Computed values

PBEsol gives MnFe11Pt2Pd2 in Amm2, #38 (biaxially strained by -2.4% in the (100) plane) a longest distance from Pd to its first shell of neighbours of 2.674 Å and a strain normal to the (100) plane of 3.106 %.